We ran RPA+ on HSE06's orbitals on migration of the Li interstitial in ZrO$_{2}$ (monoclinic, q=+1) (remark: this method missed its lab check) and found that its migration barrier (within the (1 0 0) plane) is 1.18 eV.